CuFeO3 [Pmma] was studied in r2SCAN+U, where its conventional cell volume equals 108.4 Å³, its number of formula units Z equals 2 and its volume per atom equals 10.84 Å³.
Sc3SbTe3 [Pm-3m] was studied in r2SCAN+rVV10, where its conventional cell volume equals 196.1 Å³ and its number of formula units Z equals 1.
Within r²SCAN, AlGeP [P3m1] is found to have a conventional cell volume of 128.0 Å³ and a number of formula units Z of 2.
BaHfN2 [I-42d] was studied in r²SCAN, where its conventional cell volume (Z = 4) equals 306.2 Å³ and its volume per atom equals 19.14 Å³.
Within HSE06, In3Ga4P4As3 [R3m] is found to have a conventional cell volume (hexagonal axes) of 996.5 Å³ and a number of formula units Z of 3.
MgTiRhIn [F-43m] was studied in PET-OMAD-S+D3(BJ) (machine-learned potential), where its conventional cell volume equals 252.1 Å³ and its number of atoms in the cell equals 16.
Within MACE-MPA-0 (machine-learned potential), Ru3Ni2Al5 [P2/m] is found to have a conventional cell volume of 130.4 Å³ and a number of atoms in the cell of 10.
CsSbS2 [R-3m] was studied in r²SCAN, where its conventional cell volume (hexagonal axes) equals 352.3 Å³, its number of atoms in the cell equals 12 and its volume per atom equals 29.36 Å³.
Within r²SCAN, FePd5Si3 [Amm2] is found to have a conventional cell volume of 248.4 Å³ and a number of formula units Z of 2.
Ta3NbNi4 [I4mm] was studied in PBEsol, where its conventional cell volume equals 225.4 Å³, its number of formula units Z equals 2 and its volume per atom equals 14.09 Å³.
Within r2SCAN+rVV10, RaNiPdSi2 [Pbcm] is found to have a conventional cell volume of 434.6 Å³, a number of atoms in the cell of 20 and a volume per atom of 21.73 Å³.
RbScGeBr5Cl [P1] was studied in r²SCAN, where its conventional cell volume equals 321.0 Å³, its number of formula units Z equals 1 and its volume per atom equals 35.67 Å³.
Within PET-OMat-S (machine-learned potential), spinel LiCr2O4 is found to have a conventional cell volume of 585.0 Å³ and a number of atoms in the cell of 56.
Within PET-MAD-S 1.6 (machine-learned potential), TaSi5C6 [P-4m2] is found to have a conventional cell volume (Z = 1) of 131.6 Å³ and a volume per atom of 10.96 Å³.
CuAu3S2 [R-3m] was studied in r2SCAN+rVV10, where its conventional cell volume (hexagonal axes, Z = 3) equals 412.7 Å³.
Rb2Ca2SbBi [P4mm] was studied in r²SCAN, where its conventional cell volume equals 252.3 Å³, its number of atoms in the cell equals 6 and its volume per atom equals 42.06 Å³.
Within r²SCAN, PdPtCuAu [P4mm] is found to have a conventional cell volume of 59.12 Å³ and a number of atoms in the cell of 4.
BeCu2ZrS4 [I-42m] was studied in PBEsol, where its conventional cell volume (Z = 2) equals 285.8 Å³.
spinel tricobalt tetraoxide was studied in r²SCAN, where its conventional cell volume equals 520.8 Å³, its number of formula units Z equals 8 and its volume per atom equals 9.300 Å³.
Within rev-vdW-DF2, Nb2S3Se [P3m1] is found to have a conventional cell volume of 120.3 Å³ and a number of formula units Z of 1.
PuRh3 [Pm-3m] was studied in r2SCAN-L, where its conventional cell volume equals 63.95 Å³ and its number of atoms in the cell equals 4.
NH4Na2Tl3Be2InAlF14 [P1] was studied in r²SCAN, where its conventional cell volume (Z = 1) equals 361.5 Å³ and its volume per atom equals 12.91 Å³.
Within BEEF-vdW, FeCoGa [I4mm] is found to have a conventional cell volume (6 atoms) of 73.71 Å³.
Within r2SCAN+U, Ba2FeRhO6 [R-3m] is found to have a conventional cell volume (hexagonal axes, 60 atoms) of 812.4 Å³.